- Li2Ni3TaO8 (R-3m): r2SCAN meta-GGA (remark: another spin order may be lower) total magnetic moment 3.00 μB per formula unit
- K2LiInAs2 (Cmce): r2SCAN meta-GGA magnetic moment 0.00 μB per formula unit
- Sr4Sb2Se (I-42d): r2SCAN+rVV10 total magnetic moment 0.00 μB per formula unit
- CoAl4 (R-3m): DFT (PBE) (remark: another spin order may be lower) total spin moment per formula unit 0.57 μB
- CaMn2Ni3 (P6/mmm): r2SCAN meta-GGA magnetic moment per formula unit 8.93 μB
- Cu2CoGeO5 (C2/m): DFT (PBEsol) (remark: another spin order may be lower) magnetic moment per formula unit 2.92 μB
- MnFeCoNi (Pmm2): DFT (PBEsol) total spin moment 0.00 μB per formula unit
- Ge3Sb2O9 (P6_3/m): r2SCAN+rVV10 total magnetization per formula unit 0.00 Bohr magnetons
- Ca5Rh9Si4 (R-3m): r2SCAN meta-GGA total magnetization per formula unit 0.00 Bohr magnetons
- CdP2 (P4_32_12): r2SCAN+rVV10 net magnetic moment 0.00 μB per formula unit
- Co6BSiGe (P-6): PBEsol+SOC (remark: another spin order may be lower) magnetic moment 4.67 μB per formula unit
- BiTeF (P3m1): vdW-DF3-opt2 magnetic moment per formula unit 0.00 μB
- Ca3Cr2O7 (Cmc2_1): r2SCAN+U net moment 0.00 μB/formula unit
- Cr2Fe2Ni (Fmm2): DFT-LDA (remark: another spin order may be lower) magnetic moment per formula unit 4.32 μB
- Co2PdSn4 (R-3m): DFT (PBEsol) magnetic moment 0.00 μB per formula unit
- AlZr3N2 (P6_3/mmc): DFT (PBEsol) net magnetic moment 0.00 μB/formula unit
- V3O7 (P1): r2SCAN meta-GGA (remark: the magnetic order is undecided) magnetic moment per formula unit 1.0 μB
- BaAlGe (P-6m2): r2SCAN meta-GGA net moment 0.00 μB/formula unit
- BaNb8O14 (Pbam): r2SCAN meta-GGA net moment per formula unit 0.00 μB
- ThZrC2 (R-3m): r2SCAN meta-GGA magnetic moment 0.00 μB per formula unit
- LaCo2Ge2 (I4/mmm): r2SCAN meta-GGA net magnetic moment 0.00 μB per formula unit
- Li2Mg4O5 (R-3m): HSE06 hybrid DFT total magnetic moment 0.00 μB per formula unit
- CoPt2Ni2 (R3m): DFT (PBEsol) (remark: another spin order may be lower) total spin moment 3.65 μB/formula unit
- Pt4GaAlGe2 (Pm): r2SCAN meta-GGA net magnetic moment 0.00 μB/formula unit
- Ni8Sn (I4/mmm): DFT (PBEsol) magnetic moment 2.35 μB per formula unit
- SrNbVO6 (C2): r2SCAN meta-GGA magnetic moment per formula unit 0.00 μB
- YCr2GeSi (I4mm): DFT-LDA (remark: not the ground state) total spin moment per formula unit 1.00 μB
- Ba2BiVO6 (Cmc2_1): DFT (PBEsol) net magnetic moment 0.00 μB per formula unit
- LiCrO2 (C2/m): LDA+U magnetic moment per formula unit 0.00 μB
- VOBr (Pmmn): optB88-vdW (remark: other calculations of this phase find no net moment) magnetic moment 2.00 μB per formula unit
- La2Th3O9 (I-4m2): HSE06 hybrid DFT total magnetic moment 0.00 μB/formula unit
- Ni2VTe3 (P6_3/mmc): r2SCAN+rVV10 net magnetic moment 0.00 μB per formula unit